Computed values

- monoclinic ScInF4 [C2/c], fluorine self-interstitial, growth conditions giving the lowest defect formation energy: r2SCAN with HSE06 band edges formation energy (charge +1, Fermi level at VBM) -0.06 eV
- Ra2YUO6 [I4/m]: r2SCAN+U shifted to the HSE06 gap direct absorption edge (α = 1 μm⁻¹) 5.51 eV, calculated E_onset − Eg 1.46 eV, direct absorption edge (α = 10 μm⁻¹) 5.65 eV, direct optical absorption coefficient α at λ = 589 nm 0.00 per μm, η_max of an ideal 0.5 μm thick solar cell (direct transitions only) 0.0 %
- Tl3In2I5 [C2/m]: r2SCAN+rVV10 formation energy relative to the convex hull 37 meV atom⁻¹, cohesive energy Ec 2.57 eV atom⁻¹, mass density 5.90 g/cm3, DFT+SOC formation energy -0.549 eV atom⁻¹
- monoclinic La2Bi4O9 [C2]: r2SCAN elastic modulus c11 121 GPa, elastic modulus c12 49.8 GPa, elastic modulus c13 58.6 GPa, elastic modulus c22 118 GPa, elastic modulus c23 70.1 GPa, elastic modulus c33 140 GPa
- orthorhombic Ti3Pt4Al [Pmma]: r2SCAN Vzz at the Al nucleus -0.56 ×10²¹ V/m², EFG asymmetry (Al) 0.93, magnitude of the Al quadrupole coupling constant 2.00 MHz, highest nuclear quadrupole resonance frequency of aluminum 0.535 MHz
- ScAgAlSn [Pmmm]: PET-OMat-S (machine-learned potential) (remark: without LO-TO splitting) top zone-centre optical mode 255 cm-1
- rhombohedral BiAlF6 [R-3]: r2SCAN shifted to the HSE06 gap direct absorption edge (α = 1 μm⁻¹) 7.08 eV, calculated E_onset − Eg 0.01 eV, direct absorption edge (α = 10 μm⁻¹) 7.37 eV, direct optical absorption coefficient α at λ = 589 nm 0.00 per μm, η_max of an ideal 0.5 μm thick solar cell (direct transitions only) 0.0 %
- Rb2LuIrO6 [Fm-3m]: r2SCAN calculated E_gap 0.00 eV
- monoclinic HgCdTe2 [Cm], conduction-band electrons: r2SCAN + SOC (remark: The undoped crystal's own electrons and holes change the coefficient by 10 μV/K or more up to 10¹⁸ per cm³ at 600 K and up to 10¹⁸ at 900 K, and the second set's often at heavier doping and lower temperature too. Those values hang on the gap, and on giving electrons and holes the same relaxation time. r2SCAN usually makes a gap too narrow. HSE06 gives these bands a gap of 0.46 eV) S at carrier concentration 1e+18 cm⁻³ and T = 300 K -82 μV/K, S at carrier concentration 1e+19 cm⁻³ and T = 300 K -39 μV/K
- LiHfRhSi [F-43m]: PBEsol calculated E_gap 1.76 eV
- trigonal CaScCu2Ga2 [P-3m1]: r2SCAN Vzz at the Ga nucleus 11.5 ×10²¹ V/m², EFG asymmetry (Ga) 0.00, magnitude of the Ga quadrupole coupling constant 47.4 MHz, highest nuclear quadrupole resonance frequency of gallium 23.7 MHz
- trigonal Mg6Pd2Zn [P-3m1]: r2SCAN average Bader volume of Mg 7.1 Å3, average Bader volume of Pd 44.7 Å3, average Bader volume of Zn 27.9 Å3